Calculated properties

Task: estimate the r2SCAN result for Y2RhGe2 (space group C2/m).
Answer: Im ε_inter at ħω = 0.5 eV 39, Im ε_inter at ħω = 0.75 eV 31, Im ε_inter at ħω = 1 eV 26, Im ε_inter at ħω = 1.25 eV 20, Im ε_inter at ħω = 1.5 eV 17 and Im ε_inter at ħω = 2 eV 15

Q: What does r2SCAN give for the (321) surface of Re2Be (space group I4/mcm)?
A: The work function φ is 4.63 eV.